{"formula": "Cs2ZrCl6(110) on top of La2Hf2O7(110)", "xc": "r2SCAN+rVV10", "interfacial work of separation [J/m2]": 0.56, "shortest distance across the interface [Å]": 3.00, "interface dipole (ID) [eV]": 0.08}
{"formula": "Ba2AlS4", "sg": "No. 2", "case": "(100) surface, terminated by S over AlS, from the bulk band edges", "xc": "r2SCAN+rVV10", "E_vac − E_VBM [eV]": 4.9}
{"formula": "FrCdCmSe3", "sg": "No. 63", "xc": "HSE06", "calculated Eg [eV]": 2.9}
{"formula": "Ti5GeSb3", "sg": "No. 193", "xc": "r2SCAN", "Ti 3d partial density of states at the Fermi level per eV per Ti atom": 0.95, "Ge 4s partial density of states at the Fermi level per eV per Ge atom": 0.007, "Ge 4p partial density of states at the Fermi level per eV per Ge atom": 0.088, "Sb 5s partial density of states at the Fermi level per eV per Sb atom": 0.007, "Sb 5p partial density of states at the Fermi level per eV per Sb atom": 0.075}
{"formula": "InRuO4", "sg": "No. 13", "case": "at T = 600 K", "xc": "r2SCAN", "intragrain lattice thermal conductivity along a for a grain size of 100 nm [W/(m K)]": 4.5, "b-axis κph within one 100 nm crystallite [W/(m K)]": 3.9, "intragranular κ_lat along the c axis (grain size 100 nm) [W/(m K)]": 5.6}
{"formula": "Rb2MnVF6", "sg": "No. 225", "xc": "r2SCAN+U", "density-of-states mass of conduction electrons [m_0]": 0.31, "NC (300 K) [per cm³]": 4.4e+18, "CB1–CB2 separation within the CBM spin channel [eV]": 2.10, "E_CBM(opposite spin) − E_CBM [eV]": 0.18, "effective mass (holes) [m_0]": 20, "valence band DOS mass [m_0]": 28}
{"formula": "C14H14CuN4O8", "sg": "No. 2", "case": "(01-1) surface, terminated by H over H (out of CH), C (out of CH), O, H (out of CH), CN, C (out of CH) and CH, from the bulk band edges", "xc": "r2SCAN+rVV10", "surface EA [eV]": 3.0}
{"formula": "ZnInGaO4", "sg": "R3m", "case": "Au on In's site", "xc": "HSE06", "(+1/+2) charge transition level above the VBM [eV]": 1.18, "(+1/+2) charge transition level below the CBM [eV]": 1.85, "(0/+1) charge transition level above the VBM [eV]": 1.48, "(0/+1) charge transition level below the CBM [eV]": 1.54, "(−1/0) charge transition level above the VBM [eV]": 2.75, "(−1/0) charge transition level below the CBM [eV]": 0.28}
{"formula": "Cu2Cd3P10", "sg": "No. 160", "xc": "r2SCAN shifted to the HSE06 gap", "long-wavelength limit of the optical refractive index n∞": 3.36, "electronic dielectric constant": 11.3, "589 nm refractive index": 4.07, "long-wavelength Δn": 0.020, "birefringence at a wavelength of 589 nm": 0.032, "photon energy at which the direct absorption coefficient reaches 1 μm⁻¹ [eV]": 1.69}
{"formula": "BaCrF4", "sg": "No. 140", "xc": "HSE06", "calculated minimum direct energy gap [eV]": 5.02}
{"formula": "BaAgGe", "sg": "No. 51", "xc": "r2SCAN", "position of the reflectivity dip [nm]": 690, "R_min at the reflectivity dip [%]": 34}
{"formula": "InGaN2(100) [wurtzite (11-20)]/NdB3O6(10-1) heterojunction", "xc": "r2SCAN+rVV10 with HSE06 band edges", "remark": "4f levels left out", "Ev(InGaN2) - Ev(NdB3O6) [eV]": 1.24, "Ec(InGaN2) - Ec(NdB3O6) [eV]": -4.61}
{"formula": "BaAgCrTe3", "sg": "No. 11", "case": "nonmagnetic calculation", "xc": "r2SCAN", "unit cell dimension a [Å]": 8.277, "unit-cell edge length b [Å]": 4.224, "cell parameter along the c axis [Å]": 10.08, "theoretical density [g cm⁻³]": 6.719, "average nearest-neighbor distance [Å]": 2.840}
{"formula": "Na2Si2O5", "sg": "No. 14", "xc": "r2SCAN shifted to the HSE06 gap", "photon energy at which the direct absorption coefficient reaches 1 μm⁻¹ [eV]": 6.68, "calculated blueshift of the absorption onset from the bandgap [eV]": 0.35, "photon energy at which the direct absorption coefficient reaches 10 μm⁻¹ [eV]": 8.03, "coefficient of direct absorption for 589 nm light [per μm]": 0.00, "ideal solar conversion efficiency of a 0.5 micron thick PV cell without phonon-assisted absorption [%]": 0.0}
{"formula": "Co3Rh5", "sg": "R-3m", "case": "double counting: fixed, bands: r2scan, kelvin: 600", "xc": "r2SCAN+DMFT at 600 K with a fixed double counting", "share of the density of states projected onto magnetic ions at the poorer gap edge in dynamical mean-field theory (0 if there is no gap or a wide band sets it) [%]": 0.00}
{"formula": "WSe2(0001)/BaCu2O2(100) heterojunction", "xc": "r2SCAN+rVV10 with HSE06 band edges", "Ev(WSe2) - Ev(BaCu2O2) [eV]": -0.39, "Ec(WSe2) - Ec(BaCu2O2) [eV]": -1.55}
{"formula": "LiPuO2(AsO4)", "sg": "No. 2", "xc": "r2SCAN", "per-atom electron population of the occupied As(4p) states": 1.2, "As 4p-band center vs. VBM (occupied states) [eV]": -4.85, "per-atom electron population of the occupied O(2p) states": 4.6, "O 2p-band center vs. VBM (occupied states) [eV]": -2.69}
{"formula": "Sr3CuRhO6", "sg": "No. 15", "case": "(001) surface, terminated by Sr over O, from the bulk band edges", "xc": "r2SCAN", "surface EA [eV]": 2.7}
{"formula": "Pd2ZrSn", "sg": "No. 225", "case": "r2SCAN-optimized structure", "xc": "RPA", "atomization energy per atom [eV/atom]": 4.93}
{"formula": "MgCd2O3", "sg": "No. 9", "case": "n-type carriers", "xc": "HSE06 + SOC", "S (600 K, doping 1e+18 cm⁻³) [μV K⁻¹]": -414, "S (600 K, doping 1e+19 cm⁻³) [μV K⁻¹]": -223, "S (600 K, doping 1e+20 cm⁻³) [μV K⁻¹]": -76}
{"formula": "BaNiRhSb2", "sg": "No. 119", "xc": "r2SCAN", "bare Drude plasma energy [eV]": 4.08, "smallest principal Drude plasma energy ħω_p [eV]": 3.69, "lowest plasmon frequency [eV]": 12.40, "plasmonic quality factor −ε1/ε2 at 633 nm": 0.06, "solar energy absorption of an opaque layer [%]": 48, "visible light transmittance of a 10 nm film [%]": 42}
{"formula": "Cd4OS3", "sg": "No. 31", "case": "N substitutional on O (N(O)), growth conditions giving the lowest defect formation energy", "xc": "r2SCAN with HSE06 band edges", "defect formation enthalpy with the Fermi energy at midgap [eV]": 3.09}
{"formula": "Hf2P", "sg": "No. 189", "xc": "r2SCAN+rVV10", "V/N [Å³/atom]": 18}
{"formula": "LiCaN", "sg": "No. 62", "xc": "r2SCAN", "highest infrared-active longitudinal optical mode frequency [cm⁻¹]": 591}